{"formula": "Cu2In3Ga9", "sg": "Immm, No. 71", "xc": "r²SCAN", "main component Vzz of the EFG tensor at Cu [×10²¹ V/m²]": 1.53, "EFG asymmetry parameter η at the Cu site": 0.59, "unsigned quadrupole coupling constant (QCC) of Cu [MHz]": 8.14, "highest Cu NQR frequency [MHz]": 4.30}
{"formula": "Zr3Ir2PdZn3", "sg": "P-62m, No. 189", "xc": "r²SCAN", "elastic tensor component C11 [GPa]": 220, "elastic tensor component C12 [GPa]": 130, "elastic tensor component C13 [GPa]": 139, "elastic tensor component C33 [GPa]": 169, "elastic tensor component C44 [GPa]": 71.5}